DFT results

Zr2CO (space group No. 227), (100) slab
functional: r²SCAN
surface energy γ: 1.70 J/m^2

SnLaMg (space group No. 139), (001) slab, film 8.2 angstroms in thickness
functional: HISS
remark: doubtful: it includes the strain energy of another functional's geometry
surface energy γ: 0.60 J/m^2

AgGe2P3 (space group No. 36), (110) slab
functional: r²SCAN
surface energy γ: 0.54 J/m^2

SnHg2 (space group No. 164), (11-21) slab
functional: r2SCAN+rVV10
surface energy γ: 0.45 J/m^2

NaAuNb4Br4F24 (space group P-1), (101) surface
functional: r2SCAN+rVV10
remark: perhaps lowered by a distortion
surface energy γ: 0.28 J/m^2

CoMnB (space group No. 69), (100) slab
functional: r²SCAN
surface energy γ: 2.55 J/m^2

Au2Pd3Pt (space group No. 123), (110) slab, film 11.9 angstroms in thickness
functional: GGA-PBEsol
surface energy γ: 1.74 J/m^2

K2CaZr(C2O4)4·8H2O (space group No. 82), (100) slab, O termination above O (out of 3 O), C, a half-occupied layer of H, C, 2 O (out of 3 O), O, 2 H, 2 O and O
functional: r2SCAN+rVV10
surface energy γ: 0.45 J/m^2

Al5Zn2Sr (space group No. 71), (100) slab, film 10.4 angstroms in thickness
functional: r²SCAN
surface energy γ: 0.77 J/m^2

Be2LiBO4 (space group No. 7), (110) slab
functional: r²SCAN
remark: may be polar
surface energy γ: 1.32 J/m^2

Mg2LiKSb2 (space group No. 164), (01-11) slab
functional: r²SCAN
remark: perhaps lowered by a distortion
surface energy γ: 0.38 J/m^2

Co7Mn (space group No. 225), (110) slab
functional: r²SCAN
surface energy γ: 2.63 J/m^2